First-principles data

Q: What does DFT (PBEsol) give for the copper hafnium phosphide Cu2HfP2 [P-3m1, no. 164]?
A: The volume of the conventional unit cell is 74.21 Å³, the number of atoms in the cell is 5 and the volume per atom is 14.84 Å³.

Q: What does DFT (r2SCAN) give for SmMnSbO [P4/nmm, no. 129]?
A: The volume of the conventional unit cell is 163.0 Å³, the number of atoms in the cell is 8 and the volume per atom is 20.38 Å³.

Q: What does DFT (r2SCAN) give for the strontium rhodium gallium germanide SrRh4Ga3Ge3 [P-6m2, no. 187]?
A: The volume of the conventional unit cell (11 atoms) is 183.9 Å³.

Q: What does optB88-vdW give for La2CF [R-3m]?
A: The volume of the conventional unit cell (hexagonal axes, 12 atoms) is 239.0 Å³ and the volume per atom is 19.92 Å³.

Q: What does DFT (PBEsol) give for the vanadium cobalt nickel silicide VCo4Ni3Si4 [Pm, no. 6]?
A: The volume of the conventional unit cell (Z = 1) is 128.7 Å³ and the volume per atom is 10.72 Å³.

Task: estimate the DFT (PBEsol) result for Cs2CdS2 [Ibam].
Answer: volume of the conventional unit cell 675.0 Å³ and number of formula units Z 4

Q: What does DFT (PBEsol) give for the manganese titanium nitride Mn3Ti8N12 [C2/m, no. 12]?
A: The volume of the conventional unit cell (Z = 2) is 430.6 Å³.

Q: What does PET-OMAD-S (machine-learned potential) give for Zn2AsBr [R3m]?
A: The volume of the conventional unit cell (hexagonal axes) is 298.8 Å³, the number of formula units Z is 3 and the volume per atom is 24.90 Å³.